{"formula": "film of cubic PbS (100) on cubic AlAs (110)", "xc": "r²SCAN+rVV10", "work of interfacial separation [J m⁻²]": 0.623, "d_min (film–substrate) [Å]": 2.29, "interface dipole potential step ΔV [eV]": -1.52}
{"formula": "film of cubic SrN2O6 (100) on HfO2 (100) [Pca21]", "xc": "r²SCAN+rVV10", "work of interfacial separation [J m⁻²]": 0.697, "d_min (film–substrate) [Å]": 2.29, "interface dipole potential step ΔV [eV]": -0.280}
{"formula": "film of cubic BaS (100) on cubic InSb (100)", "xc": "r²SCAN+rVV10", "work of interfacial separation [J m⁻²]": 0.601, "d_min (film–substrate) [Å]": 2.61, "interface dipole potential step ΔV [eV]": -1.50}
{"formula": "La (001)/wurtzite-structured GaN (11−20)", "xc": "r²SCAN+rVV10", "remark": "this method failed its lab check", "work of separation (WoS) [J m⁻²]": 2.85, "work of adhesion (limited to the metal's work of cohesion) [J m⁻²]": 1.68, "contact angle [degrees]": 0}
{"formula": "film of cubic SmRh (110) on cubic PbS (110)", "xc": "r²SCAN+rVV10", "remark": "this method failed a lab check: work of separation", "work of interfacial separation [J m⁻²]": 1.78}
{"formula": "Cmcm HfTe5(010) on Fddd TiSi2(111)", "xc": "r²SCAN+rVV10", "work of interfacial separation [J m⁻²]": 0.38, "d_min (film–substrate) [Å]": 2.55, "Φ(film) − Φ(substrate) [eV]": -0.16}
{"formula": "film of tetragonal TiAl (001) on cubic VIr3 (111), coincidence cell 4", "xc": "r²SCAN+rVV10", "work of interfacial separation [J m⁻²]": 5.82, "d_min (film–substrate) [Å]": 2.44, "Φ(film) − Φ(substrate) [eV]": -0.901}
{"formula": "film of orthorhombic RuAs2 (101) on trigonal Te (10-10)", "xc": "r²SCAN+rVV10", "work of interfacial separation [J m⁻²]": 1.30, "d_min (film–substrate) [Å]": 2.59, "interface dipole potential step ΔV [eV]": 0.26}